First-principles data

When Ti4Ge2C3 (R-3m) is calculated with r2SCAN, the cell volume V (hexagonal axes) is 338.6 Å³, the number of atoms in the cell is 27 and the volume per atom is 12.54 Å³. We ran r2SCAN on cubic CaSc3N (#221) and found that its volume of the conventional unit cell (Z = 1) is 102.5 Å³. When LaAl3 (Pmmn) is calculated with optB86b-vdW, the unit cell volume (8 atoms) is 175.5 Å³. We ran r2SCAN+rVV10 on orthorhombic AgBiI4 (silver bismuth tetraiodide) (#74) and found that its conventional cell volume (Z = 4) is 912.2 Å³. When monoclinic In2Y3Al3N8 (#6) is calculated with PET-OMat-S+D3(BJ) (machine-learned potential), the cell volume is 224.2 Å³, the number of atoms in the cell is 16 and the volume per atom is 14.01 Å³. We ran SevenNet-0+D3(BJ) (machine-learned potential) on orthorhombic LaTaO4 (lanthanum tantalate) (#36) and found that its cell volume V is 329.6 Å³ and its number of formula units Z is 4. When monoclinic LaY4N5 (#12) is calculated with r2SCAN, the volume of the unit cell (Z = 2) is 309.2 Å³ and the volume per atom is 15.46 Å³. When Lu4CO3 (Pm-3m) is calculated with MACE-MPA-0 (machine-learned potential), the unit cell volume (8 atoms) is 107.9 Å³ and the volume per atom is 13.49 Å³. When monoclinic Y6C2PS3 (#12) is calculated with r2SCAN, the unit-cell volume is 481.8 Å³ and the number of atoms in the cell is 24. We ran MACE-MPA-0 (machine-learned potential) on monoclinic BaSrNH (#8) and found that its unit-cell volume is 537.3 Å³ and its number of formula units Z is 6. We ran PBEsol on trigonal RbNiInCl6 (#149) and found that its cell volume V (9 atoms) is 255.7 Å³ and its volume per atom is 28.41 Å³. We ran r2SCAN on monoclinic CaZn2F6 (#12) and found that its cell volume V (Z = 2) is 243.7 Å³ and its volume per atom is 13.54 Å³. When hexagonal TaNb5As6 (#187) is calculated with PBEsol, the unit cell volume (12 atoms) is 205.5 Å³ and the volume per atom is 17.13 Å³. We ran HSE06 on orthorhombic Tl3AgH4 (#44) and found that its cell volume V is 294.6 Å³ and its number of atoms in the cell is 16. We ran r2SCAN+rVV10 on monoclinic Sr3Al2P4 (#15) and found that its volume of the unit cell (Z = 4) is 888.1 Å³ and its volume per atom is 24.67 Å³. When CuPt-ordered GaAlAs2 is calculated with r2SCAN, the cell volume V (hexagonal axes, 12 atoms) is 274.0 Å³ and the volume per atom is 22.83 Å³. We ran rev-vdW-DF2 on 1T-hafnium diselenide and found that its unit cell volume (3 atoms) is 75.30 Å³. When monoclinic Ca4FeAl5Si6O24(OH)2 (#6) is calculated with r2SCAN+U, the cell volume is 457.2 Å³ and the number of formula units Z is 1. We ran HSE06 on tetragonal Ag15Sn2P15N32 (#82) and found that its unit-cell volume (Z = 2) is 1454 Å³ and its volume per atom is 11.36 Å³. When tetragonal ZrGaNi6 (#123) is calculated with PBEsol, the unit cell volume is 94.46 Å³, the number of formula units Z is 1 and the volume per atom is 11.81 Å³. We ran HSE06 on orthorhombic Pb3HgSe2Te2 (#38) and found that its unit cell volume (Z = 2) is 515.9 Å³. When monoclinic W3Al2Si4 (#5) is calculated with r2SCAN, the volume of the conventional unit cell (18 atoms) is 250.0 Å³. We ran r2SCAN on monoclinic AuSn4InSb4 (#3) (remark: doubtful: this method may have relaxed the cell to another structure than the given one) and found that its conventional cell volume (10 atoms) is 279.9 Å³. When Cu2InAlO4 (P-3m1) is calculated with RPBE, the conventional cell volume is 100.2 Å³ and the number of atoms in the cell is 8.